DFT results

## LiGa₄I₅ [I4, no. 79]
r2SCAN+rVV10 shifted to the HSE06 gap results
refractive index at 589 nm (across c): 3.05
refractive index at 589 nm (along c): 3.20

## β-Ga₂O₃, germanium-zirconium pair (Ge_Ga–Zr_Ga)
HSE results
binding energy (positive if they attract) (Fermi level at the host's own trapped hole's level): -0.32 eV
binding energy (positive if they attract) (Fermi level at mid-gap): -0.32 eV
binding energy (positive if they attract) (Fermi level at the conduction band's bottom): -0.32 eV
binding energy (positive if they attract) (between neutral defects): -0.32 eV

## C₁₁H₁₂O₅ [P1, no. 1]
r2SCAN+rVV10 results
energy above hull: 171 meV/atom
cohesive energy: 4.96 eV/atom
density: 1.57 g/cm³

## ordered In₀.₄Ga₀.₆ [R3̄m, no. 166]
r²SCAN results
unscreened plasma energy of free electrons: 8.39 eV
least unscreened plasma energy over polarisations: 7.72 eV
lowest plasmon: 12.33 eV
plasmonic quality −ε1/ε2 at 633 nm: 2.5
sunlight absorbed by an opaque piece: 10 %
daylight through a 10 nm film: 10 %